YCu2ZnGa in Imm2
functional: r²SCAN
plasma frequency ω_p: 6.17 eV
Fermi velocity v_F (rms): 6.76 ×10⁵ m/s
λ × ρ_0: 9.20 ×10⁻¹⁶ Ω m²
min. plasma freq.: 5.71 eV
ω_p,max: 6.85 eV
resistivity–mean free path product along the best axis: 7.30 ×10⁻¹⁶ Ω m²

orthorhombic Ru2ZnSi in No. 63
functional: r²SCAN
plasma frequency ω_p: 5.57 eV
Fermi velocity v_F (rms): 4.33 ×10⁵ m/s
λ × ρ_0: 7.66 ×10⁻¹⁶ Ω m²
min. plasma freq.: 5.19 eV
ω_p,max: 5.84 eV
resistivity–mean free path product along the best axis: 6.90 ×10⁻¹⁶ Ω m²